Task: estimate the r2SCAN meta-GGA result for LaGaAsBi (C2221) (at 0.5 GPa).
Answer: longest distance from La to its first shell of neighbours 3.499 Å and change in volume -0.765 %